Calculated properties

- Pu2C3-type Th2C3, (310) surface plane: r²SCAN surface energy 1.40 J/m²